Calculated properties

Cr<sub>2</sub>(PO<sub>4</sub>)I (P2<sub>1</sub>/c, no. 14); r²SCAN+U; 5p orbital population per I atom (occupied states): 5.5; occupied I 5p band centre relative to the VBM: -2.44 eV